Computed values

Task: estimate the HSE result for rhombohedral NiPt3 in R-3m (remark: doubtful).
Answer: net moment per formula unit 2.3 μB

Task: estimate the HSEsol result for monoclinic VCuBr2F in P2/m (remark: another spin order may be lower).
Answer: net moment per formula unit 3.0 μB

Task: estimate the r2SCAN+rVV10 result for tetragonal NaTlBi2 in P4/mmm.
Answer: net moment per formula unit 0.00 μB

Q: What does DFT-LDA give for tetragonal CrFePd6 in I4mm (remark: doubtful: the run may have ended in a false, metastable or unconverged electronic or spin state; another spin order may be lower)?
A: The net moment per formula unit is 2.65 μB.

Q: What does GGA-PBEsol give for MgPdIn in F-43m?
A: The net moment per formula unit is 0.00 μB.

Task: estimate the PBE+U result for Ag8Cu3Cr2O10 in Cm (remark: another spin order may be lower).
Answer: net moment per formula unit 7.43 μB

Task: estimate the r2SCAN+rVV10 result for tetragonal Zr8TiNbZn2Sb4 in P42/mcm.
Answer: net moment per formula unit 0.2 μB

Q: What does r²SCAN give for LuMoC2 in Pnma?
A: The net moment per formula unit is 0.00 μB.

Task: estimate the r²SCAN result for YPd5Sn in P4/mmm.
Answer: net moment per formula unit 0.00 μB

Task: estimate the r²SCAN result for orthorhombic La2AgZn3 in Fmmm.
Answer: net moment per formula unit 0.00 μB

Task: estimate the r2SCAN+rVV10 result for SrPuCl6 in R-3.
Answer: net moment per formula unit 4.0 μB

Task: estimate the r²SCAN result for cubic RhIr7 in Fm-3m.
Answer: net moment per formula unit 0.00 μB

Task: estimate the r²SCAN result for Y2Mo3O12 in P-1.
Answer: net moment per formula unit 0.00 μB

Q: What does DFT-LDA give for nickel orthosilicate spinel (remark: doubtful; other calculations of this phase find no net moment)?
A: The net moment per formula unit is 4.00 μB.

Task: estimate the r²SCAN result for tetragonal Rb2LiCu5Se6 in P-4m2.
Answer: net moment per formula unit 0.00 μB

Q: What does r2SCAN+U give for monoclinic Li2CoFe3O6 in C2?
A: The net moment per formula unit is 0.00 μB.